SrCa2Zn2Ga7 (R-3m) | r²SCAN | unit-cell volume (hexagonal axes): 711.8 Å³ | number of atoms in the cell: 36 | volume per atom: 19.77 Å³